DFT results

We ran DFT-r2SCAN on NbTa2ZrB4 (Pmm2, #25) and found that its total magnetic moment is 0.00 μB per formula unit.